Calculated properties

Task: estimate the r2SCAN result for the (10-11) surface of V2CAs (space group P63/mmc).
Answer: γ_surf 1.79 J m⁻²

Q: What does HSE06 give for F on N's site next to In on Ga's site in wurtzite GaN (space group P63mc)?
A: The binding energy for (F_N-In_Ga)•• from F_N•• + In_Ga× (positive means attraction) is 0.10 eV and the binding energy for (F_N-In_Ga)× from F_N× + In_Ga× (positive means attraction) is 0.76 eV.

Q: What does BEEF-vdW give for Sn₂Cd₃Se₃TeS (space group Cm) (cell parameters taken from Cd₃Zn₂Se₃TeS)?
A: The effective mass of electrons is 0.25 m_e.

Task: estimate the r2SCAN+rVV10 result for V₂SrO₂F₈ (space group C2/m).
Answer: heat of formation -3.27 eV per atom

Task: estimate the r2SCAN+rVV10 result for PtLa₄Te₂S (space group P2/m).
Answer: 450 nm reflectance 27 %, 550 nm reflectance 18 %, 633 nm reflectance 24 % and 650 nm reflectance 26 %

Q: What does r2SCAN give for AuY₃O (space group Cmcm)?
A: The heat of formation is -1.66 eV per atom.

Task: estimate the r2SCAN with HSE06 band edges result for interstitial H in Ba2TiSnO6 (space group Fm-3m) (remark: further charges may be stable).
Answer: (+/0) CTL above the VBM 3.62 eV and (+/0) CTL below the CBM 0.86 eV

Q: What does r2SCAN give for InCu₂Mg (space group P6₃/mmc)?
A: The average atomic basin volume of magnesium from Bader analysis is 6.2 Å³, the average atomic basin volume of copper from Bader analysis is 18.7 Å³ and the average atomic basin volume of indium from Bader analysis is 22.2 Å³.

Q: What does r2SCAN give for FeTaAs (space group Pnma)?
A: The crystallographic density Dx is 12.4 g cm⁻³.

Measurements on GaAgS2 (I-42d) find a thermal conductivity of 0.015 W/(cm K) (chalcopyrite).
Task: estimate the Boltzmann equation in r2SCAN result for chalcopyrite GaAgS₂ (space group I-42d).
Answer: off-diagonal share of the lattice thermal conductivity at 300 K from r2SCAN Boltzmann transport 11.78 %, κL anisotropy (max/min) at 300 K from the r²SCAN phonon BTE 1.17, lowest directional κL at 300 K (r2SCAN, phonon BTE) 0.92 W/(m·K), mean fractional phonon linewidth at T = 300 K from r²SCAN Boltzmann transport calculations 3.58 % and BTE-calculated mean phonon thermal conductivity κph at 300 K using the r²SCAN functional 1.02 W/(m·K)

Q: What does r2SCAN give for RuAsTe (space group P2₁/c)?
A: The elastic stiffness C11 is 246 GPa, the elastic stiffness C12 is 61.7 GPa, the elastic stiffness C13 is 67.1 GPa, the elastic stiffness C22 is 311 GPa, the elastic stiffness C23 is 60.4 GPa and the elastic stiffness C33 is 257 GPa.

Task: estimate the r2SCAN result for PtFeTi₂Sb₂ (space group I-42d) (absolute temperature 300 K).
Answer: lattice thermal conductivity along the a axis 10 W/(m·K), phonon thermal conductivity along b 10 W/(m·K) and lattice thermal conductivity κl in the c direction 9.7 W/(m·K)

Q: What does r2SCAN give for TlTiO₅P (space group Pna2₁)?
A: The band gap Eg neglecting spin-orbit coupling (r2SCAN) is 3.02 eV.

Q: What does r2SCAN, harmonic give for CdCs₂GeI₆ (space group Fm-3m)?
A: The r2SCAN wavenumber of the lowest Γ-point optical phonon (negative when imaginary) is -14 cm⁻¹, the max. phonon frequency at q = 0 (r2SCAN, without NAC) is 126 cm⁻¹, the r2SCAN frequency of the softest cell-doubling mode (imaginary shown as negative) is -46 cm⁻¹, the largest-magnitude imaginary frequency in the r2SCAN phonon spectrum (shown as negative, 0 if none) is -46 cm⁻¹ and the maximum phonon frequency (r2SCAN) is 139 cm⁻¹.

Q: What does r2SCAN give for antifluorite Mg2Sn (space group Fm-3m)?
A: The mean onsite force constant of the magnesium atoms is 58 N/m and the mean onsite force constant of the tin atoms is 100 N/m.

Q: What does r2SCAN give for GaRhRuSc (space group F-43m)?
A: The color coordinate L* is 73, the a* is 3, the CIE 1976 b* coordinate is 9 and the chroma C* is 9.